Simulation summary

rhombohedral TiVP2O8 in #146 was studied in r2SCAN+U, where its crystal density equals 3.26 g/cm^3 and its decomposition energy (negative if stable) equals 10 meV atom⁻¹.

Within r2SCAN+rVV10, amorphous Si0.77P0.23O2.12 (remark: a learned potential made the glass) is found to have a volumetric mass density of 2.36 g/cm^3.